Computed values

HSE06 hybrid DFT run on Bi2O9SrTa2 (I4/mmm), O 1s core level finished: core-electron binding energy (CEBE) measured from the VB top = 526.67 eV
r2SCAN meta-GGA run on 3R-MoTe2, Te 3d core level, reference: NiTe2, in space group 164 finished: core-electron binding energy (CEBE) measured from the VB top = 572.46 eV, shift in binding energy = -0.16 eV, core-level shift excluding final-state screening = -0.80 eV, screening contribution to the core-level shift = 0.64 eV
HSE06 hybrid DFT run on Zn2SeS (R3m), S 2p3/2 core level finished: core-electron binding energy (CEBE) measured from the VB top = 160.78 eV
r2SCAN meta-GGA run on Ruddlesden-Popper Ca4O10Ti3, Ti 2p core level, reference: titanium, in space group 194 finished: core-electron binding energy (CEBE) measured from the VB top = 455.04 eV, shift in binding energy = 1.24 eV, core-level shift excluding final-state screening = -0.56 eV, screening contribution to the core-level shift = 1.81 eV